Simulation summary

When TiCoGe [P-62m] is calculated with DFT (r2SCAN), the main component Vzz of the EFG tensor at Ti is -0.50 ×10²¹ V/m², the EFG asymmetry parameter η at the Ti site is 0.68, the absolute value of the nuclear quadrupole coupling constant of titanium is 2.97 MHz, the frequency of the uppermost Ti NQR line is 0.605 MHz, the main component Vzz of the EFG tensor at Co is -0.91 ×10²¹ V/m² and the EFG asymmetry parameter η at the Co site is 0.43.
We ran r²SCAN+rVV10 on C12H8CdN2O4S [P-421m, no. 113] and found that its main component Vzz of the EFG tensor at S is 0.60 ×10²¹ V/m², its EFG asymmetry parameter η at the S site is 0.00, its absolute value of the nuclear quadrupole coupling constant of sulfur is 1.01 MHz and its frequency of the uppermost S NQR line is 0.507 MHz.